[rVV10] ZrVS4 (P2/m): average distance from the Zr site to its 6 nearest neighbors = 2.559 Å